Fe<sub>4</sub>Co<sub>8</sub>GaSi<sub>3</sub> [Pm-3m, #221] by r²SCAN → unit cell volume 177.1 Å³, number of atoms in the cell 16
Mo2CoNiPt3 [Cmcm] by r²SCAN → unit-cell volume 394.0 Å³, number of formula units Z 4
Zn<sub>2</sub>Cd<sub>2</sub>S<sub>2</sub>SeTe [Fmm2, #42] by GGA-PBEsol → unit-cell volume 793.1 Å³, number of formula units Z 4
Hf<sub>3</sub>ZrCu<sub>4</sub> [P4/mmm, #123] by r²SCAN (remark: doubtful) → cell volume V 134.7 Å³, number of formula units Z 1